Simulation summary

Q: What does r2SCAN give for Zr2O2N (P-3m1)?
A: The magnetic moment is 0.00 μB/formula unit.

Q: What does HSE06 give for tetragonal LiGaGe₂N₄ (I4̄)?
A: The magnetic moment is 0.00 μB/formula unit.

Q: What does r2SCAN give for orthorhombic La-Y-Co compound LaY₂Co (Pnma)?
A: The magnetic moment is 0.2 μB/formula unit.

Task: estimate the r2SCAN result for monoclinic sodium manganese iron oxide Na₂MnFeO₄ (P2/c) (remark: the magnetic order is undecided).
Answer: magnetic moment 0.00 μB/formula unit